Computed values

At the DFT-r2SCAN level, SnV4O12 (tin vanadium oxide) [C2] shows an elastic constant (C44) of 16.8 GPa, an elastic constant (C55) of 20.2 GPa, an elastic constant (C66) of 38.0 GPa, an elastic constant (C15) of -7.6 GPa, an elastic constant (C25) of 0.3 GPa and an elastic constant (C35) of -3.1 GPa.
At the DFT-r2SCAN level, the Ni-Pt-Cu compound Ni4PtCu4 [I4/mmm] shows an elastic constant (C11) of 310 GPa, an elastic constant (C12) of 98.6 GPa, an elastic constant (C13) of 160 GPa, an elastic constant (C33) of 237 GPa, an elastic constant (C44) of 111 GPa and an elastic constant (C66) of 38.8 GPa.
According to DFT-r2SCAN, La5Co2Ag [I4/mcm] has an elastic constant (C11) of 43.7 GPa, an elastic constant (C12) of 42.0 GPa, an elastic constant (C13) of 30.9 GPa, an elastic constant (C33) of 43.9 GPa, an elastic constant (C44) of 8.1 GPa and an elastic constant (C66) of 14.1 GPa.
According to DFT-r2SCAN, the Fe-Rh-Pt compound FeRh2Pt [P4/mmm] has an elastic constant (C11) of 366 GPa, an elastic constant (C12) of 171 GPa, an elastic constant (C13) of 201 GPa, an elastic constant (C33) of 359 GPa, an elastic constant (C44) of 174 GPa and an elastic constant (C66) of 147 GPa.
According to r2SCAN+rVV10, CoNb3Se8 (cobalt niobium selenide) [Pmm2] has an elastic constant (C44) of 11.9 GPa, an elastic constant (C55) of 47.6 GPa and an elastic constant (C66) of 11.9 GPa.
At the DFT-r2SCAN level, InAl2P3 (indium aluminum phosphide) [Cc] shows an elastic constant (C46) of -13.6 GPa.
According to DFT-r2SCAN, the Ba-Pd-Au-Ga compound Ba2PdAu3Ga4 [P-4m2] has an elastic constant (C11) of 112 GPa, an elastic constant (C12) of 41.7 GPa, an elastic constant (C13) of 58.8 GPa, an elastic constant (C33) of 84.6 GPa, an elastic constant (C44) of 23.4 GPa and an elastic constant (C66) of 9.7 GPa.
At the DFT-r2SCAN level, the Sr-Ni compound Sr2Ni3 [Cmce] shows an elastic constant (C44) of 26.5 GPa, an elastic constant (C55) of 40.5 GPa and an elastic constant (C66) of 21.6 GPa.
At the r2SCAN+rVV10 level, RuW2Te4 (ruthenium tungsten telluride) [P1] shows an elastic constant (C11) of 122 GPa, an elastic constant (C12) of 13.4 GPa, an elastic constant (C13) of 11.5 GPa, an elastic constant (C22) of 118 GPa, an elastic constant (C23) of 10.5 GPa and an elastic constant (C33) of 119 GPa.
According to DFT-r2SCAN, the Ba-Pd-Ag-Au compound Ba8PdAgAu2 [P2/m] has an elastic constant (C11) of 21.5 GPa, an elastic constant (C12) of 9.7 GPa, an elastic constant (C13) of 13.2 GPa, an elastic constant (C22) of 26.1 GPa, an elastic constant (C23) of 14.5 GPa and an elastic constant (C33) of 26.2 GPa.
At the DFT-r2SCAN level, Rb2Al2O(PO4)2 [P-1] shows an elastic constant (C45) of -1.3 GPa, an elastic constant (C46) of -0.8 GPa and an elastic constant (C56) of -0.8 GPa.
According to r2SCAN+U, GaAlCr2O6 (gallium aluminum chromium oxide) [R3] has an elastic constant (C15) of 1.8 GPa.
At the DFT-r2SCAN level, CuUO4 (copper uranium oxide) [P21/c] shows an elastic constant (C46) of -28.0 GPa.
According to r2SCAN+rVV10, Cs4MnAs2S8 [P-1] has an elastic constant (C45) of -1.4 GPa, an elastic constant (C46) of 1.2 GPa and an elastic constant (C56) of -1.8 GPa.
At the DFT-r2SCAN level, Cs2GaH3P4O14 [P21/c] shows an elastic constant (C46) of 2.5 GPa.
At the r2SCAN+U level, Cs2NaVF6 [C2/m] shows an elastic constant (C46) of -1.8 GPa.
According to r2SCAN+rVV10, CH3EuO7S [P41] has an elastic constant (C16) of 3.5 GPa.
At the DFT-r2SCAN level, Nb2P (niobium phosphide) [Pmma] shows an elastic constant (C11) of 369 GPa, an elastic constant (C12) of 140 GPa, an elastic constant (C13) of 145 GPa, an elastic constant (C22) of 337 GPa, an elastic constant (C23) of 135 GPa and an elastic constant (C33) of 356 GPa.
According to r2SCAN+U, Co2P2O7 [P-1] has an elastic constant (C24) of -2.9 GPa, an elastic constant (C25) of 14.3 GPa, an elastic constant (C26) of 23.9 GPa, an elastic constant (C34) of 21.6 GPa, an elastic constant (C35) of 19.0 GPa and an elastic constant (C36) of 10.1 GPa.
At the r2SCAN+rVV10 level, C26H6F10N2 [P-1] shows an elastic constant (C45) of 1.5 GPa, an elastic constant (C46) of -2.4 GPa and an elastic constant (C56) of -0.1 GPa.
According to DFT-r2SCAN, MgZnGa5 [P4/mmm] has an elastic constant (C11) of 95.8 GPa, an elastic constant (C12) of 27.2 GPa, an elastic constant (C13) of 55.6 GPa, an elastic constant (C33) of 69.3 GPa, an elastic constant (C44) of 4.4 GPa and an elastic constant (C66) of 15.6 GPa.
At the DFT-r2SCAN level, BaBi2Ga2O7 (barium bismuth gallium oxide) [C2] shows an elastic constant (C11) of 105 GPa, an elastic constant (C12) of 49.7 GPa, an elastic constant (C13) of 23.9 GPa, an elastic constant (C22) of 75.8 GPa, an elastic constant (C23) of 11.1 GPa and an elastic constant (C33) of 49.0 GPa.
According to DFT-r2SCAN, MgAlTiS4 (magnesium aluminum titanium sulfide) [Imma] has an elastic constant (C11) of 140 GPa, an elastic constant (C12) of 38.3 GPa, an elastic constant (C13) of 69.2 GPa, an elastic constant (C22) of 138 GPa, an elastic constant (C23) of 72.5 GPa and an elastic constant (C33) of 116 GPa.
According to DFT-r2SCAN, the La-Zn-In compound La3Zn8In3 [Immm] has an elastic constant (C11) of 130 GPa, an elastic constant (C12) of 55.3 GPa, an elastic constant (C13) of 27.1 GPa, an elastic constant (C22) of 87.4 GPa, an elastic constant (C23) of 51.7 GPa and an elastic constant (C33) of 124 GPa.
At the DFT-r2SCAN level, K6U2Mo4O21 [P-1] shows an elastic constant (C44) of 11.5 GPa, an elastic constant (C55) of 11.6 GPa, an elastic constant (C66) of 7.4 GPa, an elastic constant (C14) of 0.7 GPa, an elastic constant (C15) of -8.0 GPa and an elastic constant (C16) of -1.6 GPa.
At the r2SCAN+rVV10 level, EuPo [Fm-3m] shows an elastic constant (C11) of 91.2 GPa, an elastic constant (C12) of 4.9 GPa and an elastic constant (C44) of 14.7 GPa.
According to DFT-r2SCAN, ZnAl [R-3m] has an elastic constant (C11) of 126 GPa, an elastic constant (C12) of 63.9 GPa, an elastic constant (C13) of 75.4 GPa, an elastic constant (C33) of 132 GPa, an elastic constant (C44) of 40.1 GPa and an elastic constant (C14) of -19.5 GPa.
At the DFT-r2SCAN level, LaCo5P3 (lanthanum cobalt phosphide) [Cmcm] shows an elastic constant (C11) of 298 GPa, an elastic constant (C12) of 86.9 GPa, an elastic constant (C13) of 121 GPa, an elastic constant (C22) of 352 GPa, an elastic constant (C23) of 89.2 GPa and an elastic constant (C33) of 338 GPa.
According to DFT-r2SCAN, the Ta-Ni-Ru compound TaNiRu [Cm] has an elastic constant (C44) of 113 GPa, an elastic constant (C55) of 76.3 GPa, an elastic constant (C66) of 114 GPa, an elastic constant (C15) of 45.5 GPa, an elastic constant (C25) of -29.4 GPa and an elastic constant (C35) of -36.4 GPa.
At the DFT-r2SCAN level, LaZrGe3 (lanthanum zirconium germanide) [P63/mmc] shows an elastic constant (C11) of 192 GPa, an elastic constant (C12) of 61.5 GPa, an elastic constant (C13) of 47.7 GPa, an elastic constant (C33) of 157 GPa and an elastic constant (C44) of 54.8 GPa.
According to r2SCAN+U, MnInTeO6 [Pc] has an elastic constant (C11) of 213 GPa, an elastic constant (C12) of 135 GPa, an elastic constant (C13) of 149 GPa, an elastic constant (C22) of 209 GPa, an elastic constant (C23) of 146 GPa and an elastic constant (C33) of 357 GPa.
At the DFT-r2SCAN level, Sc5Ir4Ga [P4/mmm] shows an elastic constant (C11) of 215 GPa, an elastic constant (C12) of 129 GPa, an elastic constant (C13) of 118 GPa, an elastic constant (C33) of 187 GPa, an elastic constant (C44) of 87.5 GPa and an elastic constant (C66) of 84.3 GPa.